| compound | space group | method | result |
|---|---|---|---|
| FeGa4 | Im-3m, cubic | PET-OMat-S (machine-learned potential) | volume of the unit cell (10 atoms) 173.1 Å³; volume per atom 17.31 Å³ |
| LiIn | Fd-3m, cubic | r²SCAN | volume of the unit cell 318.2 Å³; number of formula units Z 8 |
| rock-salt TiC | Fm-3m | CHGNet 0.3.0 (machine-learned potential) | volume of the unit cell 81.38 Å³; number of formula units Z 4 |
| KPd2O3 | R-3m, rhombohedral | PBEsol | volume of the unit cell (hexagonal axes, 36 atoms) 590.5 Å³; volume per atom 16.40 Å³ |
| Y2VRh3 | R-3m, rhombohedral | PBEsol | volume of the unit cell (hexagonal axes) 309.7 Å³; number of formula units Z 3; volume per atom 17.21 Å³ |
| RbCrSnO4 | Pm, monoclinic | r²SCAN+U | volume of the unit cell (Z = 1) 109.3 Å³ |
| Ag2ZnCl4 | I-42m | HISS+SOC | volume of the unit cell (Z = 2) 407.5 Å³ |
| Pt3BrCl5 | Cm, monoclinic | r²SCAN+rVV10 | volume of the unit cell (18 atoms) 421.0 Å³ |
| Sr3Cu4P4F2 | I4/mmm, tetragonal | r²SCAN | volume of the unit cell (26 atoms) 440.4 Å³; volume per atom 16.94 Å³ |
| Rb2TlSbCl6 | Fm-3m | r²SCAN | volume of the unit cell 1428 Å³; number of atoms in the cell 40 |
| rock-salt SnAs | Fm-3m | MACE-MPA-0 (machine-learned potential) | volume of the unit cell 191.2 Å³; number of atoms in the cell 8 |
| VMo2N4 | P21212, orthorhombic | r²SCAN | volume of the unit cell (14 atoms) 145.7 Å³ |
| Hg3Se2Te | P63mc, hexagonal | PET-OMAD-S+D3(BJ) (machine-learned potential) | volume of the unit cell 356.0 Å³; number of formula units Z 2 |
| Li4Al3 | Immm, orthorhombic | r²SCAN | volume of the unit cell (Z = 2) 229.9 Å³ |
| ScZrPt2 | Fm-3m | r²SCAN | volume of the unit cell (16 atoms) 291.8 Å³ |
| HgCdGeS4 | Pc | HSE06+D3 | volume of the unit cell 328.3 Å³; number of formula units Z 2 |
| monoclinic TaTe2 | C2/m, monoclinic | r²SCAN+rVV10 | volume of the unit cell 482.4 Å³; number of atoms in the cell 18 |
| Ti6IrPt5 | C2/m, monoclinic | r²SCAN | volume of the unit cell 366.7 Å³; number of atoms in the cell 24 |
| Ca2MgIn3Zn8 | P-4m2, tetragonal | PET-MAD-S 1.6 (machine-learned potential) | volume of the unit cell 275.6 Å³; number of formula units Z 1 |
| CuAt | I4/m, tetragonal | r²SCAN+rVV10 | volume of the unit cell 497.8 Å³; number of formula units Z 8 |
| YTiTaO6 | P-3 | r²SCANh | volume of the unit cell 222.5 Å³; number of atoms in the cell 18 |
| Pd4Pt4Cd | I4/mmm, tetragonal | r²SCAN | volume of the unit cell (18 atoms) 277.9 Å³ |
| Y7Sn3C2 | I4/mmm | r²SCAN | volume of the unit cell (Z = 2) 599.8 Å³ |
| LiTaCo2B8 | Amm2, orthorhombic | r²SCAN | volume of the unit cell (24 atoms) 195.1 Å³ |
| MgAu2RhO4 | P2/m, monoclinic | PBEsol | volume of the unit cell (Z = 1) 97.04 Å³ |
| NaLiClBr | R3m, rhombohedral | PET-MAD-S 1.6 (machine-learned potential) | volume of the unit cell (hexagonal axes) 255.5 Å³; number of atoms in the cell 12 |
| LiAgCu4Ga2S8 | Amm2, orthorhombic | PBEsol | volume of the unit cell (Z = 2) 599.1 Å³ |
| SrTiO3 | R3m, rhombohedral | PBE | volume of the unit cell (hexagonal axes) 185.1 Å³; number of formula units Z 3 |
| BaO3 | Aea2, orthorhombic | PBE0 | volume of the unit cell 271.5 Å³; number of formula units Z 4 |
| HfZr3O8 | P-42m, tetragonal | SevenNet-l3i5 (machine-learned potential) | volume of the unit cell (12 atoms) 139.5 Å³; volume per atom 11.62 Å³ |
| Mg2Cd4SeTe5 | Cm, monoclinic | PBEsol | volume of the unit cell (24 atoms) 788.0 Å³ |
| antiperovskite Co3InN | - | SOGGA | volume of the unit cell (5 atoms) 53.99 Å³ |